Ti2Cu3Si (P63/mmc) | r2SCAN | unit cell volume (Z = 2) 159.1 Å³
Al4BP5 (R3m) | HSE12 | cell volume V (hexagonal axes) 560.9 Å³ | number of atoms in the cell 30